Simulation summary

The (110) surface of Y5Bi4Se (I4/m) (ending in YBi over Bi) was studied in r²SCAN+rVV10, where its E_vac − EF equals 3.76 eV.
BaNi3Si2 (P63/mmc) was studied in r²SCAN, where its perceptual lightness L* equals 74, its colour parameter a* equals 2, its b* value equals 10 and its C* (CIELAB color) equals 10.
Within r²SCAN, Pd9PtSn2 (P4/mmm) is found to have an ωp of 3.16 eV, a root-mean-square Fermi velocity of 3.14 ×10⁵ m/s, a product of electrical resistivity ρ and carrier mean free path λ of 18.2 ×10⁻¹⁶ Ω m², a lowest Drude plasma frequency of 2.74 eV, a highest plasma frequency ωp in any direction of 3.35 eV and an electrical resistivity times electron mean free path (ρ·λ) for transport along the best axis of 17.0 ×10⁻¹⁶ Ω m².
Within r²SCAN, CaPtSn (P213) is found to have a heat of formation of -0.85 eV atom⁻¹.
Within rVV10, TiSnS2Te2 (P3m1) (on the lattice of ZrSnS2Te2) is found to have a density of electronic states g(E) within roughly 0.2 eV on either side of the Fermi level of 0.330 states/eV per atom.
CuSe2(010) (Pnnm)/Nd2O3(0001) (P-3m1) was studied in r²SCAN+rVV10 with HSE06 band edges (remark: this method failed a lab check: a barrier's change between two metals on one substrate; 4f levels left out), where its n-SBH equals 3.66 eV and its p-SBH equals 1.62 eV.
Within r²SCAN+rVV10, HfOS (P213) (partner: Ag(001)) is found to have a DFT (r2SCAN+rVV10) work of adhesion to the silver (001) surface of 0.73 J/m² and a ratio of work of adhesion to work of cohesion for the interface with Ag(001) (DFT, r2SCAN+rVV10) of 0.29.
Within r²SCAN, Ba3SrTi4O12 (I4mm) is found to have a K0 of 121 GPa.